Formula, Space group, Theory, Result
Na3PtIn3O8, C2/m, r2SCAN meta-GGA, cell volume (Z = 2) 386.7 Å³
SrCaAg6, Pmm2, r2SCAN meta-GGA, cell volume 183.2 Å³; number of atoms in the cell 8
BaMg2N2O8, P-3, DFT-LDA, cell volume 168.1 Å³; number of formula units Z 1
CdIn5Zn2, I4/mmm, DFT (PBEsol), cell volume (16 atoms) 356.5 Å³
MgAlScCd, I4/mmm, DFT (PBEsol), cell volume (16 atoms) 316.0 Å³; volume per atom 19.75 Å³
ScInS2, P6_3/mmc, PET-OMAD-S (machine-learned potential), cell volume (8 atoms) 171.5 Å³
famatinite-type In3GaAs4, I-42m, SOGGA11, cell volume 436.9 Å³; number of atoms in the cell 16; volume per atom 27.31 Å³
3C-silicon carbide, F-43m, PBE+D3(BJ), cell volume (Z = 4) 82.79 Å³
potassium, Fm-3m, RPBE, cell volume 315.0 Å³; number of atoms in the cell 4
NaBiSO, I4_1md, DFT (PBE), cell volume (Z = 4) 315.6 Å³; volume per atom 19.73 Å³
Tl2Sc4N3, P-3m1, r2SCAN meta-GGA, cell volume (9 atoms) 139.7 Å³; volume per atom 15.52 Å³
ScBi2SbTe6, Pm, PET-OMAD-S+D3(BJ) (machine-learned potential), cell volume (10 atoms) 299.8 Å³; volume per atom 29.98 Å³